Calculated properties

[r2SCAN+U+rVV10] Cs2AgVBr6 (space group No. 225): E above hull = 5 meV per atom, calculated density = 4.84 g/cm³
[r2SCAN+rVV10] Sm3Au3Bi4 (space group I-43d), self-trapped hole (remark: no self-trapped carrier was found): trapping energy = 0.00 eV
[LDA] RbIrSe2 (space group R3m): theoretical Eg = 0.78 eV
[r2SCAN+SOC] InGeO3 (space group P-31m), electrons: thermoelectric power at 300 K and a carrier density of 1e+18 cm⁻³ = -322 μV K⁻¹, thermoelectric power at 300 K and a carrier density of 1e+19 cm⁻³ = -142 μV K⁻¹, thermoelectric power at 300 K and a carrier density of 1e+20 cm⁻³ = -38 μV K⁻¹
[r2SCAN] monoclinic BaBiO3 (space group No. 12), Bi 4f, reference: bismuth, in space group 166: initial-state BE shift = -0.41 eV
[r2SCAN] Sc4NiB14 (space group No. 128): Drude plasma energy ħΩ_p = 2.29 eV, Fermi-surface rms average of vF = 3.85 ×10⁵ m/s, electrical resistivity times electron MFP = 38.5 ×10⁻¹⁶ Ω m², minimum plasma energy ħω_p = 2.12 eV, plasma frequency along the direction where it is highest = 2.59 eV, best-axis ρλ = 30.5 ×10⁻¹⁶ Ω m²
[r2SCAN] ZrNiAl (space group P-62m), (10-10) surface, ending in Zr over Ni: workfunction = 3.70 eV
[PBEsol] ordered AlP0.75Sb0.25 (space group No. 25): V/N = 22.4 Å³ per atom
[r2SCAN] Y3IrGa3Ge2 (space group P-62m): average interband ε₂ between 800 and 2500 nm = 11
[r2SCAN] parkerite-type Ni3Bi2S2, (001) surface plane, NiS2 termination above Bi: azimuthally averaged tensile surface stress = 0.9 N/m
[r2SCAN+rVV10] Na2CuAuTe2 (space group No. 187): colour parameter L* = 59, color coordinate a* = 2, CIELAB b* = -7, metric chroma C*ab = 7
[HSE06] Ba4SbAsBr2 (space group No. 10): theoretical direct band gap = 1.44 eV, theoretical band gap in the presence of spin-orbit coupling = 1.35 eV, theoretical lowest direct energy gap with spin–orbit effects = 1.35 eV
[CAM-B3LYP] NaHF2 (space group R-3m): theoretical Eg = 12.26 eV
[r2SCAN+rVV10] Ca2ScGaTe5 (space group No. 36): mean Bader charge on calcium atoms = 1.50 e, mean Bader charge on scandium atoms = 1.70 e, mean Bader charge on gallium atoms = 0.66 e, mean Bader charge on tellurium atoms = -1.07 e
[r2SCAN+SOC] Li2ZnGeS4 (space group No. 7), conduction electrons: thermoelectric power at 300 K and a carrier density of 1e+18 cm⁻³ = -650 μV K⁻¹, thermoelectric power at 300 K and a carrier density of 1e+19 cm⁻³ = -452 μV K⁻¹, thermoelectric power at 300 K and a carrier density of 1e+20 cm⁻³ = -256 μV K⁻¹, thermoelectric power at 300 K and a carrier density of 1e+21 cm⁻³ = -74 μV K⁻¹
[PBEsol] H4MnBi3NS6 (space group R3): frequency of the lowest Γ-point optical mode (negative values denote imaginary frequencies) = 45.33 1/cm